When Na₂MgGeSe₄ [I-42m, #121] is calculated with DFT-r2SCAN, the in-plane (ab) electron effective mass is 0.49 m_0 and the electron mass parallel to the c-axis is 0.52 m_0.
We ran r2SCAN with spin–orbit coupling on Li2EuSiS4 [I-42m] and found that its spin magnetization is 0.51 T.
We ran DFT-r2SCAN on Mg₄CoZn [I4/mcm, #140] and found that its g(EF) is 0.39 per eV per atom.
When SrPbBaBN3 [I4/mmm] is calculated with PET-MAD-S 1.6 (machine-learned potential), the average volume per atom is 18.7 Å³ per atom.
When Sb(0001)/rutile-type TiO₂(101) is calculated with r2SCAN+rVV10 (remark: this method failed a lab check: a work of adhesion's change between two substrates), the ideal work of separation is 0.30 J/m2, the effective work of adhesion min(W_sep, 2γ_metal) is 0.30 J/m2 and the Young–Dupré contact angle is 90 degrees.
When W₂Co₃Si [P6₃/mmc, #194] is calculated with DFT-r2SCAN, the heat of formation is -0.17 eV per atom.
When n-type conduction in ZnGeF₆ [R-3, #148] is calculated with HSE06 with spin–orbit coupling, the S (900 K, doping 1e+18 cm⁻³) is -555 μV/K, the S (900 K, doping 1e+19 cm⁻³) is -358 μV/K and the S (900 K, doping 1e+20 cm⁻³) is -172 μV/K.
We ran r2SCAN+rVV10 on RbNpCl2F6 [Immm] and found that its m*_DOS (electrons) is 26 m_0, its conduction-band effective DOS at 300 K is 3.3e+21 per cm³, its E(next same-spin CB) − E(lowest CB) is 0.23 eV, its spin splitting between the conduction band edges is 0.59 eV, its density of states effective mass of holes is 25 m_0 and its VB effective density of states at 300 K is 3.1e+21 per cm³.
When the (10-10) surface of PbPtF6 [R-3m] (ending in F over 2 F and PbPt, from the bulk band edges) is calculated with DFT-r2SCAN, the conduction band minimum below the vacuum level is 6.12 eV.
When C12H7BrCl2O3S [P-1] is calculated with r2SCAN+rVV10, the electron effective mass at 22° from [10−1] is 6.2 m_0, the electron effective mass at 18° from [1−11] is 16 m_0 and the electron effective mass m* along a direction tilted 23° from the reciprocal axis b* is 21 m_0.
When ordered Hf₁.₅Ti₁.₅Al [Pmmm, #47] is calculated with DFT-r2SCAN, the g(EF) is 0.86 per eV per atom.
When electrons in La2SiO4Se [Pbcm] is calculated with r2SCAN with spin–orbit coupling (remark: The electrons are so heavy that they may hop rather than move in bands, which the calculation assumes), the S (900 K, doping 1e+18 cm⁻³) is -851 μV/K, the S (900 K, doping 1e+19 cm⁻³) is -653 μV/K, the S (900 K, doping 1e+20 cm⁻³) is -455 μV/K and the S (900 K, doping 1e+21 cm⁻³) is -258 μV/K.
When Mg₇In [Fm-3m, #225] is calculated with AM05, the average volume per atom is 22.6 Å³ per atom.
We ran r2SCAN+U+rVV10 on Ni₂Ge(BO₃)₂ [R-3, #148] and found that its K/G is 2.25, its longitudinal speed of sound is 6.93 km s⁻¹, its shear-wave speed cs is 3.66 km s⁻¹, its average speed of sound is 4.09 km s⁻¹, its characteristic Debye temperature Θ is 563 K and its lower limit of lattice thermal conductivity is 1.7 W/mK.
When Pt(111)/ZnGeO₃(0001) is calculated with r2SCAN+rVV10 (remark: this method failed a lab check: work of separation), the ideal work of separation is 1.36 J/m2.
When CaLa₂O₂ [I4/mmm, #139] is calculated with DFT-r2SCAN, the G is 19 GPa and the E is 48 GPa.
We ran r2SCAN+rVV10 on C₂₂H₁₉CuN₃O₅S [P1, #1] and found that its E_hull is 224 meV atom⁻¹, its E_coh per atom is 5.09 eV per atom and its density ρ is 1.72 g/cm^3.
We ran DFT-r2SCAN on Ca2Pd [Pnma] and found that its plasma frequency ωp is 3.09 eV, its root mean square (RMS) electron velocity on the Fermi surface is 4.70 ×10⁵ m/s, its resistivity–mean free path product (ρλ) is 25.1 ×10⁻¹⁶ Ω m², its plasma frequency along the direction where it is lowest is 3.02 eV, its maximum plasma frequency is 3.15 eV and its best-axis ρλ is 24.0 ×10⁻¹⁶ Ω m².
We ran r2SCAN+rVV10 on NbO₂Cl [Pnma, #62] and found that its electron effective mass parallel to the layers is 0.61 m_0, its m*_DOS (electrons) is 1.5 m_0, its conduction-band effective DOS at 300 K is 4.8e+19 per cm³, its energy difference between the first and second conduction bands is 0.00 eV, its effective mass of holes is 3.0 m_0 and its hole eff. mass (in-plane) is 3.3 m_0.
We ran r2SCAN+rVV10 on amorphous Hf₀.₅₄Si₀.₃₉Al₀.₀₇O₀.₇₉N₀.₇₉ (remark: a learned potential made the glass; this method failed its lab check; its conductivities tend to be low) and found that its AF thermal conductivity at 300 K is 0.701 W/mK and its Dth at 300 K is 0.306 mm²/s.
We ran DFT-r2SCAN on SrAl₂O₄ [P2₁, #4] and found that its density ρ is 3.56 g/cm^3, its energy relative to competing phases is -7 meV atom⁻¹ and its E_coh per atom is 6.23 eV per atom.
When Pb₃SSeTe [P3m1, #156] is calculated with DFT-r2SCAN (remark: doubtful), the direction-averaged hole mass mh (harmonic mean) is 0.140 m_0.
We ran r2SCAN+rVV10 on KNaY₂Cl₈ [P2/m, #10] and found that its avg. Bader charge (K) is 0.85 e, its avg. Bader charge (Na) is 0.89 e, its avg. Bader charge (Y) is 2.20 e and its avg. Bader charge (Cl) is -0.77 e.
When C₁₅H₁₅ClN₄O₄ [P-1, #2] is calculated with r2SCAN+rVV10, the N 2p electron count per atom (filled states) is 2.8, the N 2p-band center vs. VBM (occupied states) is -5.13 eV, the Cl 3p electron count per atom (filled states) is 5.0 and the Cl 3p-band center vs. VBM (occupied states) is -3.54 eV.